Simulation summary

1. ZrIrSn (space group P-62c, #190): vdW-DF2 unit cell volume 377.6 Å³, number of atoms in the cell 18
2. Ba2CuScO4 (space group P4/mmm, #123): r2SCAN+U unit cell volume 136.0 Å³, number of atoms in the cell 8
3. Zn3GaAl12 (space group P4/mmm, #123): r2SCAN meta-GGA unit cell volume 252.3 Å³, number of formula units Z 1
4. LiDy4S5 (space group I4/m, #87): r2SCAN+rVV10 unit cell volume 405.2 Å³, number of atoms in the cell 20
5. LaAu2 (space group Imma): r2SCAN meta-GGA unit cell volume (Z = 4) 289.8 Å³
6. HfTi2Te3 (space group P-62c, #190): HSE06 hybrid DFT unit cell volume (12 atoms) 259.9 Å³
7. RuPS (space group P21/c, #14): SevenNet-l3i5 (machine-learned potential) unit cell volume 182.6 Å³, number of formula units Z 4, volume per atom 15.21 Å³
8. Ti2WO (space group P4/nmm, #129): r2SCAN meta-GGA unit cell volume (8 atoms) 104.0 Å³
9. Gd4AsSe3 (space group I4/mmm): r2SCAN meta-GGA unit cell volume 398.6 Å³, number of formula units Z 2, volume per atom 24.91 Å³
10. RbNa2YCl6 (space group R3, #146): r2SCAN+rVV10 unit cell volume (hexagonal axes) 840.9 Å³, number of formula units Z 3
11. cubic BAs (space group F-43m): HISS unit cell volume 107.2 Å³, number of atoms in the cell 8
12. PtCdPb (space group P4/nmm, #129): SevenNet-l3i5 (machine-learned potential) unit cell volume (6 atoms) 148.6 Å³
13. UReB3 (space group P63/mmc, #194): optB86b-vdW unit cell volume 113.3 Å³, number of formula units Z 2, volume per atom 11.33 Å³
14. Be12Hf (space group I4/mmm, #139): DFT (PBE) unit cell volume 234.9 Å³, number of atoms in the cell 26
15. gallium phosphide (GaP) (space group P63/mmc, #194): optB88-vdW unit cell volume 71.48 Å³, number of formula units Z 2
16. strontium tellurate (SrTeO4) (space group P2/c, #13): PET-OMat-S+D3(BJ) (machine-learned potential) unit cell volume 177.1 Å³, number of atoms in the cell 12
17. ordered CdTe0.25S0.75 (space group P-43m, #215): r2SCAN meta-GGA unit cell volume 221.1 Å³, number of atoms in the cell 8, volume per atom 27.64 Å³
18. Co4Ti3Al (space group Im-3m, #229): DFT (PBEsol) unit cell volume (16 atoms) 197.4 Å³
19. CsInBr3 (space group R-3, #148): MACE-MPA-0 (machine-learned potential) unit cell volume (hexagonal axes) 1207 Å³, number of formula units Z 6
20. BaCaSn (space group P-62m, #189): DFT (PBE) unit cell volume 346.6 Å³, number of formula units Z 3, volume per atom 38.51 Å³
21. orthorhombic cesium tin bromide: AM05 unit cell volume (20 atoms) 763.6 Å³, volume per atom 38.18 Å³
22. InAlSiS4 (space group Fdd2, #43): r2SCAN meta-GGA unit cell volume 5613 Å³, number of atoms in the cell 224
23. BaCo2Ge2 (space group I4/mmm): SevenNet-0 (machine-learned potential) unit cell volume (Z = 2) 195.7 Å³, volume per atom 19.57 Å³
24. Ca2YTaO6 (space group R-3, #148): HSE06 hybrid DFT unit cell volume (hexagonal axes, Z = 3) 402.0 Å³, volume per atom 13.40 Å³